Calculated properties

PBE gives SrPbTi2O6 (P4mm) a cell volume V of 128.7 Å³ and a number of formula units Z of 1.
MACE-MPA-0 (machine-learned potential) gives lithium cyanamide (I4/mmm) a cell volume V (Z = 2) of 116.2 Å³.
MACE-MPA-0 (machine-learned potential) gives Li4WO4 (I4/m) (remark: doubtful: it relaxed to a cell whose proportions differ from the given one's by over 8%) a cell volume V (Z = 2) of 207.7 Å³ and a volume per atom of 11.54 Å³.
LDA gives HfIrGa5 (P4/mmm) a cell volume V (7 atoms) of 114.3 Å³.
BEEF-vdW predicts that Li2Al2Se3S (C2) has a cell volume V of 363.3 Å³ and a number of formula units Z of 2.
r2SCAN+SOC predicts that InZnAs2 (P2/m) has a cell volume V (4 atoms) of 86.58 Å³.
GFN1-xTB (tight binding) predicts that TiMoS4 (Pm) has a cell volume V of 104.5 Å³ and a number of atoms in the cell of 6.
r²SCAN gives KSbO2 (C2/c) a cell volume V (Z = 4) of 300.6 Å³.
PBEsol gives GaAl4P2As3 (Imm2) a cell volume V of 436.9 Å³ and a number of formula units Z of 2.
r²SCAN gives DyRhIn5 (P4/mmm) a cell volume V (Z = 1) of 159.0 Å³.
r2SCAN+rVV10 predicts that LiBiI (R-3m) has a cell volume V (hexagonal axes, Z = 6) of 614.3 Å³.
HSE06 predicts that Zr6Sc2Si (Immm) has a cell volume V of 394.7 Å³ and a number of atoms in the cell of 18.
r2SCAN+D3(BJ) predicts that SnPtSSe3 (Pm) has a cell volume V (Z = 1) of 136.9 Å³ and a volume per atom of 22.82 Å³.
PBEsol predicts that HZO (Pmmn) has a cell volume V (12 atoms) of 131.3 Å³.
LDA gives SnGeS2 (Cm) a cell volume V (8 atoms) of 167.2 Å³ and a volume per atom of 20.90 Å³.
MACE-MPA-0 (machine-learned potential) predicts that Sr2YAuO6 (Fm-3m) has a cell volume V (40 atoms) of 581.5 Å³.